Calculated properties

We ran r²SCAN on Ir5Co (space group P4/mmm) and found that its net magnetic moment is 0.00 μB per formula unit.

When Be3N2 (space group R3m) is calculated with r2SCAN+rVV10, the net magnetic moment is 0.00 μB/formula unit.

We ran r2SCAN+rVV10 on orthorhombic C₄H₄AgF₄N₂NbO (space group Cmce, No. 64) and found that its net magnetic moment is 0.00 μB/formula unit.

We ran r²SCAN on monoclinic Ca₅O₆Sr (space group C2/m, No. 12) and found that its magnetic moment is 0.00 μB per formula unit.